{"compound": "HfZr3C", "space_group": "Pm-3m", "method": "DFT (LDA)", "lowest zone-centre optic mode frequency (negative when imaginary) [cm⁻¹]": 136.4}
{"compound": "Ag4USe5", "space_group": "I4/m", "method": "hybrid DFT (HSE06)", "calculated band gap Eg [eV]": 0.0}
{"compound": "Zr2RuPdBi2", "space_group": "I-42d", "method": "DFT (r2SCAN)", "remark": "signs depend on the cell's orientation", "piezoelectric constant d14 [pC/N]": 11.8, "piezoelectric constant d36 [pC/N]": 16.8}
{"compound": "Co3PtAl4", "space_group": "R3", "method": "DFT-PBEsol", "mean density of states in a window of roughly ±0.4 eV centred on EF [states/eV per atom]": 0.782, "spin polarization P close to the Fermi level [%]": -8.81, "modulus of rigidity (Hill average) [GPa]": 79.69, "Hill-averaged Young's modulus [GPa]": 207.7, "frequency of the highest optical mode at Γ in the computed cell [cm⁻¹]": 405.1, "largest atomic spin magnetic moment [Bohr magnetons]": 0.256}
{"compound": "ZnSc2O4 spinel", "method": "r²SCAN+rVV10", "maximum acousto-optic figure of merit M2 for longitudinal waves [10⁻¹⁵ s³/kg]": 0.46, "largest Brillouin scattering figure of merit n⁷p²/ρv [10⁻⁹ m² s/kg]": 42.2, "pressure dependence of the mean index of refraction d⟨n⟩/dP [10⁻³ per GPa]": 0.14, "maximum stress-optic coefficient [per TPa]": 4.60}
{"compound": "Fe5Co2", "space_group": "I4/mmm", "method": "DFT (r2SCAN)", "position of the reflectivity dip [nm]": 420, "dip reflectance [%]": 50}
{"compound": "BaCeAlS4", "space_group": "P21/m", "method": "r²SCAN+rVV10", "energy above the convex hull [meV per atom]": 11, "energy of cohesion [eV/atom]": 5.32, "calculated density [g cm⁻³]": 4.05}
{"compound": "Pd8Zn2Se", "space_group": "P4/mmm", "method": "DFT (r2SCAN)", "Im ε_inter at ħω = 0.5 eV": 60, "Im ε_inter at ħω = 0.75 eV": 44, "Im ε_inter at ħω = 1 eV": 44, "Im ε_inter at ħω = 1.25 eV": 44, "Im ε_inter at ħω = 1.5 eV": 37, "Im ε_inter at ħω = 2 eV": 20}